Computed values

According to r²SCAN+U, by a search for non-collinear orders, Li4Mn9Fe2GeO16 (P-4m2) has a net moment with spins free to turn of 6.16 μB per formula unit.